DFT results

According to r²SCAN+rVV10, Immm Na2PtO2(011) on Pna21 ZnSiN2(100) has a work of separation of 1.73 J/m², a shortest distance across of 1.80 Å and an interface dipole of -4.23 eV.

According to r²SCAN+rVV10 shifted to the HSE06 gap, Rb2Y2PaS6 in C2/m has a calculated onset above band gap of 0.03 eV, an onset of direct absorption at 10 per μm of 2.20 eV, a direct absorption at 589 nm of 3.9 per μm and an efficiency of an ideal solar cell 0.5 μm thick by direct absorption of 18.3 %.

At the r2SCAN level, triclinic BrHoMoO₄ in P1̄, triclinic (remark: 4f levels left out) shows an energy above hull of 0.0 meV/atom and a density of 5.48 g/cm³.

At the r²SCAN+rVV10 with HSE06 band edges level, N_Se in orthorhombic BaIn₂Se₄ in Fddd, orthorhombic (Wyck. 32h, x/a = 0.0, y/b = 0.09, z/c = 0.25) shows a unpaired electrons (charge 0) of 1 and a unpaired electrons (charge -1) of 0.00.

According to r²SCAN with HSE06 band edges, interstitial S in HgZnS2 in Pmn21 has a transition level above valence band (+2/+1) of 0.37 eV, a transition level below conduction band (+2/+1) of 1.12 eV, a transition level above valence band (+1/0) of 0.46 eV and a transition level below conduction band (+1/0) of 1.03 eV.

According to r2SCAN, the (10-10) surface of Zr3Ti3Ge2Si in P-62m (12.1 Å film) has a density of states within about 0.2 eV of the Fermi level of 0.828 states/eV per atom.

According to r²SCAN+U, LiFeGe2O6 in C2/c has a field gradient Vzz (Li) of -0.124 ×10²¹ V/m², a field gradient's asymmetry (Li) of 0.29, a quadrupole coupling size (Li) of 0.120 MHz, a highest NQR line (Li) of 0.061 MHz, a field gradient Vzz (Fe) of 0.91 ×10²¹ V/m² and a field gradient's asymmetry (Fe) of 0.17.

According to r²SCAN with HSE06 band edges, Mg_Hf in orthorhombic Hf₂MgO₅ in Cmcm, orthorhombic (remark: further charges may be stable) has a unpaired electrons (charge 0) of 0.00, a unpaired electrons (charge -1) of 1 and a unpaired electrons (charge -2) of 0.00.

At the r2SCAN level, the (111) surface of TaOs3 in Pm-3m shows a surface energy of 2.71 J/m².

At the PBEsol level, tetragonal Hg₂Pt (100) in P4/mmm, tetragonal (terminated at a different atomic plane) shows a surface energy of 0.74 J/m².

At the HSE06+SOC level, positive charge carriers (holes) in tetragonal strontium hafnate in I4/mcm, tetragonal shows a Seebeck coefficient at 900 K (doping 1e+18 per cm³) of 872 μV/K, a Seebeck coefficient at 900 K (doping 1e+19 per cm³) of 673 μV/K, a Seebeck coefficient at 900 K (doping 1e+20 per cm³) of 475 μV/K and a Seebeck coefficient at 900 K (doping 1e+21 per cm³) of 279 μV/K.

At the r2SCAN level, orthorhombic CrCuMnO₄ (001) in Imma, orthorhombic (terminated by 2 O over 2 Cr, from the bulk band edges) shows a surface electron affinity of 4.39 eV.

At the r²SCAN+rVV10 level, amorphous Ta66Nb18Zr11La5 oxide (remark: a learned potential made the glass) shows a mean Born charge (La) of 4.62 e, a mean Born charge (Nb) of 6.14 e, a mean Born charge (O) of -2.49 e, a mean Born charge (Ta) of 6.09 e and a mean Born charge (Zr) of 5.55 e.

According to r²SCAN+rVV10, rhombohedral As₂CdCs₂K₂ in R3̄m, rhombohedral has a field gradient Vzz (Cs) of -0.52 ×10²¹ V/m², a field gradient's asymmetry (Cs) of 0.00, a quadrupole coupling size (Cs) of 0.043 MHz, a highest NQR line (Cs) of 0.009 MHz, a field gradient Vzz (K) of 3.10 ×10²¹ V/m² and a field gradient's asymmetry (K) of 0.00.

At the r2SCAN level, Rb2Sr2NpO6 in C2/m shows a net magnetic moment of 0.09 μB per atom.

According to r²SCAN+U, beta-B₄NiO₇ has an elastic constant (C11) of 486 GPa, an elastic constant (C12) of 158 GPa, an elastic constant (C13) of 150 GPa, an elastic constant (C22) of 348 GPa, an elastic constant (C23) of 111 GPa and an elastic constant (C33) of 488 GPa.

According to rVV10, hexagonal krypton in P6₃/mmc, hexagonal has a volume of 42.3 Å³ per atom.

According to r²SCAN+rVV10, rhombohedral Cs₃Np₃Se₈Zr in R3̄m, rhombohedral has a cohesive energy of 4.73 eV/atom, a density of 5.86 g/cm³ and a formation energy with spin-orbit coupling of -1.708 eV/atom.

At the r²SCAN+rVV10 level, rhombohedral Hf₂O₆SnZn in R3, rhombohedral shows a volume of 15.7 Å³ per atom.

According to PBEsol, trigonal MoO₆RbTe in P312, trigonal (+0.5% uniaxial strain parallel to [0001]) has a volume of 17.0 Å³ per atom.

According to r2SCAN, La2Ir3PdSn4 in P-4m2 has a mean Bader basin volume (La) of 22.5 Å³, a mean Bader basin volume (Ir) of 26.0 Å³, a mean Bader basin volume (Pd) of 20.9 Å³ and a mean Bader basin volume (Sn) of 19.6 Å³.

According to PBEsol, rhombohedral CuGe₆Pt₃ in R3̄m, rhombohedral has a calculated band gap of 0.00 eV.

According to r2SCAN, monoclinic In₃La₂Pd₂ in C2/m, monoclinic has a states at the Fermi level of 0.63 per eV per atom.

At the r2SCAN level, hexagonal cobalt(II) telluride in P6₃/mmc, hexagonal shows a nearest neighbours (Co–Co) of 2.67 Å and a nearest neighbours (Co–Te) of 2.68 Å.

At the r²SCAN+rVV10 level, triclinic C₄H₆N₂O₄S in P1̄, triclinic shows an energy above hull of 214 meV/atom, a cohesive energy of 4.58 eV/atom and a density of 1.91 g/cm³.

According to r2SCAN, K2Cu2ThS4 in C2/m has an energy above hull of 1 meV/atom, a cohesive energy of 4.45 eV/atom, a density of 4.51 g/cm³ and a formation energy with spin-orbit coupling of -1.425 eV/atom.

According to HSE06, trigonal AgAlBaF₆ in P312, trigonal (at 3 GPa) has an onset of strong absorption (10 per μm) of 8.454 eV, a reflectance at 589 nm of 3.367 %, a refractive index at 589 nm of 1.450, an extinction coefficient at 589 nm of 0.000, a refractive index at 193 nm of 1.552 and an extinction coefficient at 193 nm of 0.013.

At the HSE06 level, the Oᵢ-Ga_Si complex in zinc-blende GeSi (chemically ordered alloy) shows a binding energy (positive if they attract) (Ga_Si(-1) + O_i(0) → Ga_Si–O_i(-1)) of -0.02 eV.

According to AM05, tetragonal Ge₃VW₄ in I4/mcm, tetragonal (remark: doubtful: the average over energy may be far from the value at the Fermi level itself, and can even change the other way) has a density of states within about 0.4 eV of the Fermi level of 0.547 states/eV per atom.

According to r2SCAN, Sr3Al2WO9 in P-3m1 (at 600 K) has a cubic forces at classical thermal displacements percent of harmonic of 18, a four phonon percent of heat carrying phonons scattering of 13 and a tunnelling percent of conductivity of 24.

At the r2SCAN level, orthorhombic CrInSe₄Zn in Imma, orthorhombic shows a mean electron effective mass of 0.92 electron masses.

At the r2SCAN level, a self-localized hole in monoclinic strontium selenite in P2₁/m, monoclinic shows a trapping energy of 0.60 eV, a level above valence band of 1.71 eV, a distortion energy of 1.11 eV and a hopping barrier of 0.31 eV.